Computed values

La3YCu2O8 in P4mm by r²SCAN+U -> mean La Bader volume 17.7 Å3, mean Y Bader volume 12.5 Å3, mean Cu Bader volume 12.1 Å3, mean O Bader volume 13.0 Å3
KLi2BaNb2As4 in P-4m2, double counting: fixed, bands: r2scan, kelvin: 600 by r²SCAN+DMFT at 600 K with a fixed double counting -> smaller of the magnetic-ion shares of the valence and conduction band edge states in DMFT, taken as 0 when no gap exists or a wide band sets it 0.00 %
PbRa2Se3 in Immm by r²SCAN+rVV10 -> nearest-neighbour Pb–Se distance 3.17 Å, nearest-neighbour Ra–Se distance 3.30 Å
Al4NiTi in F222 by MEAM (force field) -> mean atomic volume 15.4 Å³/atom
K3Sb7O9S3 in P6_3 by r2SCAN meta-GGA -> per-atom electron population of the occupied K(3p) states 6.0, normalized first moment of the occupied K 3p projected density of states about the VBM -13.38 eV, per-atom electron population of the occupied Sb(5s) states 1.5, normalized first moment of the occupied Sb 5s projected density of states about the VBM -7.29 eV, per-atom electron population of the occupied Sb(5p) states 1.8, normalized first moment of the occupied Sb 5p projected density of states about the VBM -4.30 eV
ZnSrSi in P6_3/mmc by r²SCAN with spin–orbit coupling (remark: The undoped crystal's own electrons and holes change the coefficient by 10 μV/K or more up to 10²⁰ per cm³ at 300 K, up to 10²⁰ at 600 K and up to 10²¹ at 900 K, and the second set's often at heavier doping and lower temperature too. Those values, of which some even have their sign reversed, hang on the overlap, and on giving electrons and holes the same relaxation time. r2SCAN can close a real gap. HSE06 gives these bands no gap) -> intrinsic σ/τ along the a axis at 300 K 87 ×10¹⁸ per Ω m s, intrinsic σ/τ along the a axis at 600 K 89 ×10¹⁸ per Ω m s, intrinsic σ/τ along the a axis at 900 K 94 ×10¹⁸ per Ω m s, ratio of c-axis electrical conductivity to relaxation time at 300 K without doping 17 ×10¹⁸ per Ω m s, ratio of c-axis electrical conductivity to relaxation time at 600 K without doping 19 ×10¹⁸ per Ω m s, ratio of c-axis electrical conductivity to relaxation time at 900 K without doping 21 ×10¹⁸ per Ω m s
V7S12 in C2/m by r²SCAN+rVV10 -> electronic density of states at the Fermi level N(E_F) 0.32 per eV per atom
lanthanum rhodate (LaRhO3) in Pnma by r2SCAN meta-GGA -> per-atom electron population of the occupied O(2p) states 4.8, normalized first moment of the occupied O 2p projected density of states about the VBM -3.94 eV
Nb3W5 in P-4m2 by WC -> formation enthalpy 0.16 eV/atom
strontium hexafluorosilicate (SrSiF6) in Fm-3m by N12 -> static dielectric constant ε_0 4.1
In4AsSb3 in C2/m, (010) surface, 10.4 Å film by r²SCAN+D3(BJ)-ATM -> vacuum work function 4.56 eV
Ag3SbSe2S2 in C2 by HSE06 hybrid DFT -> total magnetic moment per atom 0.00 μB/atom
CdCu2GeSTe3 in Cm, I atom occupying a Te lattice site (site 1 of 2), 1 out of 12 by optB88-vdW (remark: doubtful: it includes the strain energy of another functional's geometry) -> substitutional energy -0.10 eV
Ca2Rh3Sb in R-3m by r2SCAN meta-GGA -> average partial charge on calcium by Bader partitioning 1.34 e, average partial charge on rhodium by Bader partitioning -0.85 e, average partial charge on antimony by Bader partitioning -0.13 e
Ba2GeSe4 in Ama2 by DFT (PBEsol) -> frequency of the lowest Γ-point optical mode (negative values denote imaginary frequencies) 29.72 1/cm, mean clamped-ion dielectric constant 6.285, long-wavelength refractive index n_∞ averaged over polarisation directions 2.507
RhMnZrGe in F-43m by DFT (PBEsol) (remark: without LO-TO splitting) -> ω_max(Γ) 230 1/cm